compound & space group & functional & remark & result \\
\hline
Y$_{8}$Ni & P$\bar{6}$2m, No. 189 & r2SCAN meta-GGA & - & volume of the unit cell 270.2 Å³; number of formula units Z 1 \\
ZrNbB$_{2}$ & Amm2, No. 38 & r2SCAN+rVV10 & - & volume of the unit cell 99.12 Å³; number of atoms in the cell 8; volume per atom 12.39 Å³ \\
Zn$_{19}$Zr$_{19}$NbN$_{40}$ & Cm, No. 8 & r2SCAN meta-GGA & - & unit cell volume (158 atoms) 1954 Å³; volume per atom 12.37 Å³ \\
CoAgCu$_{2}$Al$_{6}$ & P3m1, No. 156 & EAM (force field) & - & unit cell volume 164.8 Å³; number of atoms in the cell 10 \\
HgTiPt$_{2}$ & Fm$\bar{3}$m, No. 225 & DFT (PBEsol) & - & unit cell volume (16 atoms) 260.1 Å³ \\
TiReSe4 & P-6m2 & PBE+D3(BJ) & - & unit cell volume (Z = 1) 121.5 Å³ \\
orthorhombic chromium monoboride & - & optB86b-vdW & - & volume of the unit cell 66.24 Å³; number of formula units Z 4; volume per atom 8.280 Å³ \\
La$_{2}$H$_{2}$Te$_{2}$SeS & Pm, No. 6 & N12-SX & - & unit cell volume 219.0 Å³; number of formula units Z 1; volume per atom 27.38 Å³ \\
Ti$_{3}$Ir$_{3}$GeSi$_{2}$ & P$\bar{6}$, No. 174 & MACE-MPA-0 (machine-learned potential) & - & unit cell volume (9 atoms) 133.0 Å³ \\
Ta$_{4}$Au$_{2}$C$_{3}$ & P$\bar{3}$m1, No. 164 & r2SCAN meta-GGA & - & cell volume 121.5 Å³; number of atoms in the cell 9 \\
Si$_{3}$Ge$_{2}$Sn & P3m1, No. 156 & PET-OMat-S (machine-learned potential) & - & cell volume (6 atoms) 143.3 Å³; volume per atom 23.88 Å³ \\
GaAlO$_{3}$ & Pm$\bar{3}$m, No. 221 & DFT-LDA & - & unit-cell volume 46.41 Å³; number of atoms in the cell 5; volume per atom 9.282 Å³ \\
Pd$_{2}$Si (palladium silicide) & P$\bar{6}$2m, No. 189 & r2SCAN meta-GGA & - & unit-cell volume 127.0 Å³; number of formula units Z 3 \\
Al$_{3}$O$_{3}$N & R$\bar{3}$m, No. 166 & DFT (PBE) & - & cell volume V (hexagonal axes, 42 atoms) 392.7 Å³; volume per atom 9.350 Å³ \\
orthorhombic holmium orthoferrite & - & r2SCAN+U & - & unit cell volume (Z = 4) 223.0 Å³ \\
LiAgCl$_{2}$ & P4/mmm, No. 123 & MACE-MPA-0+D3(BJ) (machine-learned potential) & - & cell volume V 78.08 Å³; number of formula units Z 1; volume per atom 19.52 Å³ \\
Cs$_{4}$Li$_{3}$F$_{7}$ & P321, No. 150 & r2SCAN meta-GGA & - & volume of the unit cell 324.9 Å³; number of atoms in the cell 14 \\
Ba$_{2}$TaSbO$_{6}$ & R3, No. 146 & HSE06 hybrid DFT & - & unit cell volume (hexagonal axes) 493.5 Å³; number of formula units Z 3 \\
SrC$_{3}$Br & P2$_{1}$/m, No. 11 & r2SCAN meta-GGA & - & volume of the conventional unit cell (20 atoms) 315.4 Å³; volume per atom 15.77 Å³ \\
InP (indium(III) phosphide) & Cmc2$_{1}$, No. 36 & PET-OMat-S (machine-learned potential) & - & unit cell volume (Z = 4) 211.6 Å³; volume per atom 26.45 Å³ \\
Ce$_{2}$ZrO$_{6}$ & I4/mmm, No. 139 & DFT (PBE) & - & volume of the conventional unit cell (18 atoms) 229.6 Å³ \\
PtS (platinum monosulfide) & P4$_{2}$/mmc, No. 131 & DFT-LDA & - & unit cell volume 71.48 Å³; number of atoms in the cell 4 \\
LaSnP2 & P4/nmm & DFT (PBE) & - & volume of the conventional unit cell (Z = 2) 209.7 Å³ \\
InAl$_{2}$GaSe$_{6}$ & Cm, No. 8 & SevenNet-0 (machine-learned potential) & doubtful: it relaxed to a cell whose proportions differ from the given one's by over 8% & unit cell volume 550.1 Å³; number of formula units Z 2 \\
Sc$_{2}$TiSb$_{2}$S$_{8}$ & C2/m, No. 12 & HSE06+D3 & - & unit-cell volume (Z = 2) 596.7 Å³ \\
NaCu$_{2}$VSe$_{4}$ & P$\bar{4}$2m, No. 111 & r2SCAN meta-GGA & - & volume of the conventional unit cell (8 atoms) 220.2 Å³ \\
TiSn2Si3O12 & P2 & SevenNet-0+D3(BJ) (machine-learned potential) & - & cell volume (18 atoms) 271.3 Å³ \\
TaWN$_{2}$ & P$\bar{6}$, No. 174 & rev-vdW-DF2 & - & volume of the unit cell (Z = 3) 133.0 Å³ \\
CaMgCo$_{2}$Si$_{2}$ & P$\bar{3}$m1, No. 164 & r2SCAN meta-GGA & - & unit-cell volume 96.50 Å³; number of formula units Z 1 \\
Nb$_{2}$Se$_{5}$ & Pmma, No. 51 & DFT (PBEsol) & - & unit cell volume 358.4 Å³; number of atoms in the cell 14 \\
monoclinic gallium sesquisulfide & - & r2SCAN meta-GGA & - & conventional cell volume 439.8 Å³; number of atoms in the cell 20; volume per atom 21.99 Å³ \\
γ-cuprous iodide & F$\bar{4}$3m, No. 216 & PET-OMATPES (a learned potential that was trained on r2SCAN), at its own relaxed structure and not DFT's & - & cell volume V (Z = 4) 217.8 Å³ \\